Y3InN (space group Pm-3m), (110) surface, ending in half a plane of Y over YInN / r2SCAN / surface energy: 1.46 J/m2
NiSb2 (space group Pnnm) / r2SCAN / calculated Eg: 0.00 eV
Zr4GaGe7 (space group I-4m2) / r2SCAN / formation energy: -0.64 eV per atom
RbPa2Br8 (space group P-1) / r²SCAN+rVV10 shifted to the HSE06 gap / n(0): 2.57 / ε_inf: 6.62 / n at 589 nm: 1.81 / optical anisotropy Δn in the long-wavelength limit: 1.392 / birefringence at a wavelength of 589 nm: 0.528 / E_onset (direct absorption, α = 1/μm): 0.81 eV
P6/mmm BaAg5(0001) on Fm-3m BaF2(111) / r²SCAN+rVV10 with HSE06 band edges (remark: this method failed a lab check: a barrier's change between two metals on one substrate) / φBn: 2.19 eV / φBp: 6.64 eV
NbV2Ga (space group P4/mmm) / r2SCAN / bulk modulus: 138 GPa
tetradymite (Bi2Te2S), under +3.6% shear between [11-20] and [0001] / r²SCAN+rVV10 / energy difference ΔE with respect to the unstrained lattice: 2.035 meV/atom / shear stress component: 0.555 GPa
VNbMoMn (space group P42/mmc) / r2SCAN (remark: doubtful: a missing or small moment may come from starting with too little spin, or none) / average volume per atom: 14.3 Å³/atom
ZnNiGeO4 (space group P4122) / r²SCAN+U / net magnetic moment μ: 0.00 Bohr magnetons per atom
MgZr4Cu (space group P4/mmm) / r2SCAN / density of states at the Fermi energy: 0.65 per eV per atom
LiPdPtGa (space group I-4m2) / r2SCAN / bulk resistivity times mean free path along the axis where the product is largest: 17.0 ×10⁻¹⁶ Ω m²
amorphous Al0.31Hf0.28Ta0.24Y0.17O1.88 / r2SCAN (remark: a learned potential made the glass) / dielectric constant κ (static): 16.381
Fm-3m Pt(111) on R-3c AlF3(0001) / r²SCAN+rVV10 with HSE06 band edges (remark: this method failed a lab check: a barrier's change between two metals on one substrate) / φBn: 4.41 eV / φBp: 6.34 eV
MgS (space group R3m), electron carriers / HSE06 + SOC / absolute Seebeck coefficient S(T = 300 K) at doping level N = 1e+20 cm⁻³: -38 uV/K
W3MoS8 (space group P-6m2), (0001) surface, ending in S over W, S, S, W, S, S and Mo, from the bulk band edges / HSE06 / surface electron affinity (EA): 4.19 eV
AgIn5O8 (space group F-43m), T/K = 600 / r2SCAN / median MFP of heat-carrying phonons: 1.9 nm / median heat-carrier speed: 2.0 km s⁻¹ / median lifetime of heat-carrying phonons: 1.2 ps
LiNiOF (space group Pmc21) / r²SCAN+U / calculated Eg: 1.65 eV
Ca6N2Te3 (space group I4/mmm) / r²SCAN+rVV10 / EFG Vzz (N): -0.36 ×10²¹ V/m² / quadrupole asymmetry parameter for nitrogen: 0.00 / N quadrupolar coupling magnitude: 0.178 MHz / highest ν_NQR(N): 0.133 MHz
KCoO2 (space group P4/nmm) / r²SCAN+U / EFG Vzz (K): 2.67 ×10²¹ V/m² / quadrupole asymmetry parameter for potassium: 0.02 / K quadrupolar coupling magnitude: 3.90 MHz / highest ν_NQR(K): 1.95 MHz / EFG Vzz (Co): 12.7 ×10²¹ V/m² / quadrupole asymmetry parameter for cobalt: 0.07
alpha-Bi2Se3, antisite Se on the Bi sublattice, defect formation energy minimized over growth conditions / r²SCAN+rVV10 with HSE06 band edges (remark: further charges may be stable) / ΔHf (EF = E_VBM + Eg/2): 0.94 eV
Ba2O5I (space group C2), keeping the Sr2O5I lattice / r2SCAN / mean distance d_avg of the 6 nearest atoms from the Ba site: 2.584 Å
PbBi2CdO6 (space group R3), T/K = 300 / r2SCAN / a-axis phonon thermal conductivity κph: 2.8 W/mK / lattice thermal conductivity along the b axis: 2.8 W/mK / phonon thermal conductivity parallel to c: 2.6 W/mK
(111) FeTe2 surface (space group Pa-3), 3 Te termination above Te / r2SCAN / local moment on the iron atoms nearest the surface: 3.21 μ_B
NiVTe4 (space group C2/m) / r²SCAN+rVV10 / N(EF) with SOC: 0.42 per eV per atom
Bi4HgSeS6 (space group C2/m) / r²SCAN+rVV10 / energy above the convex hull: 13 meV/atom / crystal binding energy relative to isolated atoms: 3.08 eV per atom / calculated density: 7.01 g/cm³ / ΔEf with SOC: -0.308 eV per atom
BaLa2PtO5 (space group P4/mbm), F-for-O substitution, 2b site (0, 0, 0.5), under growth conditions most favorable to the defect / r²SCAN with HSE06 band edges / ΔHf (EF = E_VBM + Eg/2): 0.97 eV
Fe2CoNiN (space group P4/mmm) / r2SCAN / N quadrupolar coupling magnitude: 0.048 MHz / highest ν_NQR(N): 0.036 MHz
(100) Ba2B2O5 surface (space group P21/c), O termination above Ba and O / r2SCAN / surface energy: 0.50 J/m2
C8H8N2Br2 (space group C2/m) / r²SCAN+rVV10 / elastic modulus c46: 2.4 GPa
BaFe2(PO4)2 (space group P1), T/K = 300 / r²SCAN+U / median speed of the phonons responsible for heat conduction along the hardest heat-flow direction: 1.7 km s⁻¹ / median lifetime of heat-carrying phonons along the direction of lowest thermal conductivity: 7.5 ps
Na14Al4O13 (space group P21/c) / r2SCAN / me* (DOS): 0.44 m_0 / Nc at 300 K: 7.4e+18 cm^-3 / splitting between the lowest and second-lowest conduction bands: 0.06 eV / mh*: 13 m_0 / mh* (DOS): 15 m_0 / Nv at 300 K: 1.5e+21 cm^-3
YAgSn2S4 (space group P2/m) / r²SCAN shifted to the HSE06 gap / RI at 589 nm (almost normal to the bc plane): 3.79 / refractive index at 589 nm at 3° to the c axis: 4.10 / refractive index nb at 589 nm: 4.12